{"compound": "CaRuO5", "space_group": "P1", "method": "r²SCAN", "remark": "the magnetic order is undecided", "total magnetic moment per atom [μB/atom]": 0.05}
{"compound": "K2ZnSnTe4", "space_group": "I-42m", "method": "r²SCAN+rVV10", "total magnetic moment per atom [μB/atom]": 0.00}
{"compound": "AuWSe3", "space_group": "P2", "method": "r²SCAN+rVV10", "total magnetic moment per atom [μB/atom]": 0.00}
{"compound": "RuCo2GeSi2", "space_group": "Amm2", "system": "+2% strain along the [001] axis, no transverse cell relaxation", "method": "GGA-PBEsol", "total magnetic moment per atom [μB/atom]": 0.23}
{"compound": "IrPd2Al2Pb", "space_group": "P4/mmm", "method": "r²SCAN", "total magnetic moment per atom [μB/atom]": 0.00}
{"compound": "Gd5Sc3O12", "space_group": "P1", "method": "r²SCAN", "remark": "the magnetic order is undecided", "total magnetic moment per atom [μB/atom]": 0.35}
{"compound": "Sc6FeCo5", "space_group": "Immm", "method": "r²SCAN", "total magnetic moment per atom [μB/atom]": 0.00}
{"compound": "Ni7InAs2", "space_group": "I4/mmm", "method": "r²SCAN", "total magnetic moment per atom [μB/atom]": 0.00}